* rhombohedral Nb2CCl2 (R-3m, No. 166): r²SCAN+rVV10 magnetic moment per formula unit 0.00 μB
* orthorhombic Fe3PdB2 (Fmm2, No. 42): GGA-PBE total magnetic moment per formula unit 6.69 μB
* monoclinic BaCoS2O8 (C2/m, No. 12): r²SCAN (remark: other calculations of this phase find no net moment) total magnetic moment 3.0 μB per formula unit
* Na3Sc2V3O12 garnet: r²SCAN total magnetic moment 0.00 μB/formula unit
* D03 Fe3Ge: DFT-LDA magnetic moment 4.78 μB per formula unit
* monoclinic Mo2Cr4Al3C3 (C2/c, No. 15): r²SCAN total magnetic moment 0.00 μB/formula unit
* monoclinic Eu2(C4O4)2(C2O4)·4H2O (P21/c, No. 14): r²SCAN+rVV10 magnetic moment 6.00 μB per formula unit
* tetragonal VCu3Zn2 (P4/mmm, No. 123): r²SCAN total magnetic moment 0.00 μB per formula unit
* tetragonal Na5Gd4Si4O16F (I-4, No. 82): r²SCAN (remark: the magnetic order is undecided) total magnetic moment per formula unit 0.00 μB
* monoclinic In2WO5 (P21/c, No. 14): r²SCAN net magnetic moment 0.00 μB per formula unit
* triclinic Co4Pt6Ni2CuAu3 (P1, No. 1): r²SCAN (remark: another spin order may be lower) total spin moment 10.92 μB per formula unit
* Ti3Zn2Al2 (Cmmm): GGA-PBEsol magnetic moment per formula unit 0.00 μB
* RbCuF3 (P4/mbm): r²SCAN+rVV10 total magnetic moment 0.00 μB/formula unit
* triclinic CaTi5Ag (P1, No. 1): r²SCAN (remark: the magnetic order is undecided) magnetic moment per formula unit 0.03 μB
* FeCrO4 (I41md): r²SCAN+U total spin moment 6.0 μB/formula unit
* triclinic CuGa3TeS4 (P1, No. 1): r²SCAN total magnetic moment 0.00 μB per formula unit
* orthorhombic Lu2MnNi2 (Immm, No. 71): r²SCAN (remark: another spin order may be lower) magnetic moment 3.98 μB/formula unit
* orthorhombic HfWTi2O8 (Cmmm, No. 65): HSEsol (remark: another spin order may be lower) magnetic moment per formula unit 2.00 μB
* trigonal MoCo2Au2 (P-3m1, No. 164): r²SCAN+SOC (remark: another spin order may be lower) magnetic moment 3.45 μB per formula unit
* trigonal Ti5Re3Ru (P3m1, No. 156): r²SCAN (remark: the magnetic order is undecided) net moment per formula unit 0.00 μB
* triclinic CuH4NiO4 (P-1, No. 2): DFT-LDA (remark: another spin order may be lower) net moment per formula unit 1.97 μB
* orthorhombic CrFe3 (Cmmm, No. 65): r²SCAN magnetic moment 6.82 μB/formula unit
* trigonal Mn2Tl3V3O14 (P31m, No. 157): PBE+U (remark: another spin order may be lower) magnetic moment per formula unit 4.00 μB
* tetragonal CuMn2InS4 (I-42m, No. 121): HSE net moment per formula unit 0.00 μB